Simulation summary

We ran r2SCAN on TaNi₄Al₃ in R-3m, no. 166 and found that its volume is 12.5 Å³ per atom.

When SrBiO2Cl in Cmcm (at 600 K) is calculated with r2SCAN, the median phonon mean free path for heat conduction is 4.3 nm, the median group velocity of heat-carrying phonons is 2.2 km s⁻¹ and the median heat-carrier lifetime is 2.6 ps.

We ran r²SCAN with HSE06 band edges on Zr incorporated on the Sc sublattice (Zr_Sc) in Sr₂BiScO₆ in P2₁/c, no. 14 (defect formation energy minimized over growth conditions) and found that its defect formation energy at the valence band maximum (q = +1) is -2.10 eV.

When Zr₂TiAg in P4/mmm, no. 123 is calculated with r2SCAN, the magnitude of e²qQ/h at the Ti site is 2.09 MHz, the highest-frequency Ti NQR line is 0.447 MHz, the V_zz(Ag) is -4.21 ×10²¹ V/m² and the η of the EFG at Ag is 0.00.

We ran r²SCAN+rVV10 with HSE06 band edges on the Ti₂O(01-11)/Cu₂ZnGeSe₄(001) interface (remark: this method failed a lab check: a barrier's change between two metals on one substrate) and found that its E_c − E_F at the interface is 0.37 eV and its E_F − E_v at the interface is 0.42 eV.

When CsFeInCl₆ in C2, no. 5 is calculated with r²SCAN+U+rVV10, the electron DOS mass m_de is 8.7 m₀, the conduction band effective density of states N_c at 300 K is 6.4e+20 cm⁻³, the CB1–CB2 separation within the CBM spin channel is 0.24 eV, the spin splitting between the conduction band edges is 0.15 eV, the effective mass of holes is 13 m₀ and the m*_DOS,h is 11 m₀.

When GaP in P4₂/mnm, no. 136 is calculated with r2SCAN, the theoretical band gap is 1.43 eV. Experimentally, GaP (phase not stated) has a band gap of 2.26 eV (near room temperature).

We ran r²SCAN+U on UAmO4 in R-3m and found that its magnitude of the U spin magnetic moment with spin-orbit coupling is 0.92 Bohr magnetons, its magnitude of the Am spin magnetic moment with spin-orbit coupling is 5.24 Bohr magnetons and its total spin magnetic moment with spin-orbit coupling is 6.76 μB per formula unit.